DFT results

Calculations on SnHgSe2 [P63mc] with r²SCAN+rVV10 yield a cell volume V of 242.9 Å³ and a number of atoms in the cell of 8.
Calculations on Ta5V3 [P4/mmm] with PBEsol yield a volume of the unit cell (Z = 1) of 127.6 Å³.